Calculated properties

At the r²SCAN+rVV10 level, Ba₅Bi₆Sr₅ (#38) shows a total spin moment M_spin with spin–orbit coupling (SOC) of 1.96 μB per formula unit.

At the r2SCAN level, Cs2ScW3O12 (R-3m) shows a total spin moment M_spin with spin–orbit coupling (SOC) of 1.00 μB per formula unit.

At the r²SCAN+rVV10 level, Ba8BiP4 (C2/m) shows a total spin moment M_spin with spin–orbit coupling (SOC) of 0.95 μB per formula unit.

At the r2SCAN level, Cr₄Ir₇Rh (#2) shows a total spin moment M_spin with spin–orbit coupling (SOC) of 0.83 μB per formula unit.